{"formula": "ZnSc2O4", "sg": "Fd-3m", "case": "N on O's site", "xc": "HSE06", "donor level (+/0) above E_v [eV]": 1.48, "donor ionization energy (+/0) [eV]": 3.40, "acceptor ionization energy (0/-) [eV]": 2.09, "acceptor level (0/-) below E_c [eV]": 2.78}
{"formula": "ordered Mg0.75Zn0.25Te", "sg": "No. 215", "case": "Zn vacancy", "xc": "r2SCAN+rVV10 with HSE06 band edges", "double acceptor level (-/2-) above E_v [eV]": 1.34, "double acceptor level (-/2-) below E_c [eV]": 1.48}